{"formula": "TiW5Al2", "sg": "P-4m2", "xc": "DFT-HSE06", "cell volume V [Å³]": 122.6, "number of formula units Z": 1}
{"formula": "magnesium iodide (MgI2)", "sg": "#166", "xc": "r²SCAN+D4", "cell volume V (hexagonal axes, 9 atoms) [Å³]": 313.8, "volume per atom [Å³]": 34.87}
{"formula": "CoNiGa2Ge", "sg": "P3m1", "xc": "DFT-PBEsol", "cell volume V [Å³]": 67.20, "number of atoms in the cell": 5, "volume per atom [Å³]": 13.44}
{"formula": "4H-Si", "sg": "P63/mmc", "xc": "GFN1-xTB (tight binding)", "cell volume V (8 atoms) [Å³]": 176.0}
{"formula": "LaRuGe", "sg": "P4/nmm", "xc": "DFT-HSE06", "cell volume V [Å³]": 132.7, "number of atoms in the cell": 6}
{"formula": "In2AlSb3", "sg": "P3m1", "xc": "DFT (LDA)", "cell volume V (6 atoms) [Å³]": 189.3, "volume per atom [Å³]": 31.56}
{"formula": "sodium thallium calcium bromide (Na3Tl3CaBr8)", "sg": "#166", "xc": "r²SCAN+rVV10", "cell volume V (hexagonal axes) [Å³]": 1447, "number of atoms in the cell": 45}
{"formula": "ordered CdSe0.25Te0.75", "sg": "#12", "xc": "PET-OMAD-S (machine-learned potential)", "cell volume V [Å³]": 413.8, "number of atoms in the cell": 16}
{"formula": "HfNbCN", "sg": "#160", "xc": "DFT-PBEsol", "cell volume V (hexagonal axes, 12 atoms) [Å³]": 135.0, "volume per atom [Å³]": 11.25}
{"formula": "Y4Ru3Pd intermetallic", "sg": "#123", "xc": "DFT-PBEsol", "cell volume V (Z = 1) [Å³]": 154.1}
{"formula": "copper cadmium tin selenide (Cu2CdSnSe4)", "sg": "#42", "xc": "PET-OMat-S (machine-learned potential)", "cell volume V (32 atoms) [Å³]": 810.6}
{"formula": "titanium gallium nitride (Ti3GaN)", "sg": "#63", "xc": "DFT-r2SCAN", "cell volume V [Å³]": 270.8, "number of formula units Z": 4}